Calculated properties

Task: estimate the AM05 result for rock-salt VC (Fm-3m).
Answer: unit-cell volume (8 atoms) 69.99 Å³ and volume per atom 8.748 Å³

Q: What does DFT-PBEsol give for Mg2CrN3 (#15)?
A: The volume of the conventional unit cell is 262.5 Å³ and the number of formula units Z is 4.

Q: What does DFT-PBEsol give for Ca3Mn2FeO9 (#156)?
A: The unit-cell volume (15 atoms) is 156.1 Å³.

Task: estimate the r2SCAN+rVV10 result for Ba2CaPd3Bi4 (#115).
Answer: cell volume V 282.2 Å³ and number of atoms in the cell 10

Task: estimate the r2SCAN+D3(BJ)-ATM result for LuInNb2O8 (#8).
Answer: unit cell volume (24 atoms) 347.3 Å³ and volume per atom 14.47 Å³

Task: estimate the DFT-r2SCAN result for Zn3Cr3O8 (#166).
Answer: unit-cell volume (hexagonal axes) 435.1 Å³ and number of atoms in the cell 42

Q: What does DFT-r2SCAN give for Ra3Al2Sn2 (Immm)?
A: The unit cell volume is 539.8 Å³, the number of formula units Z is 2 and the volume per atom is 38.56 Å³.

Q: What does PET-OMat-S (machine-learned potential) give for CsBr2 (#12)?
A: The cell volume V (Z = 4) is 581.3 Å³ and the volume per atom is 48.44 Å³.

Q: What does DFT-r2SCAN give for YVCo2Sb2 (#31)?
A: The volume of the conventional unit cell (Z = 2) is 221.4 Å³.

Task: estimate the r2SCAN+rVV10 result for ZrBrCl (#12).
Answer: conventional cell volume (12 atoms) 289.0 Å³

Task: estimate the PET-MAD-S 1.6 (machine-learned potential) result for V2Sn (#139).
Answer: unit cell volume 94.66 Å³ and number of formula units Z 2

Q: What does DFT-r2SCAN give for Li2CaO2 (#164)?
A: The unit cell volume (10 atoms) is 103.9 Å³.